Calculated properties

According to PBE, Co2MoCl7 in Cmcm, orthorhombic has a conventional cell volume of 1093 Å³ and a number of atoms in the cell of 40.

According to r2SCAN, NaBa2IO6 in Fm-3m has a conventional cell volume of 578.8 Å³ and a number of formula units Z of 4.